Ba2InGa3 (space group Cm) | rev-vdW-DF2 | density of states within about 0.2 eV of the Fermi level: 0.177 states/eV per atom